* Ga6AlInAs7Sb (Cm): PBEsol volume of the conventional unit cell 775.4 Å³, number of formula units Z 2, volume per atom 24.23 Å³
* W-Mo compound WMo2 (No. 12): PBEsol volume of the conventional unit cell 185.4 Å³, number of formula units Z 4, volume per atom 15.45 Å³
* Y3Si6N11 (No. 100): r2SCAN volume of the conventional unit cell (Z = 2) 475.1 Å³
* nickel iron titanium oxide (NiFe2TiO6) (No. 146): r2SCAN (remark: doubtful) volume of the conventional unit cell (hexagonal axes, Z = 3) 302.4 Å³, volume per atom 10.08 Å³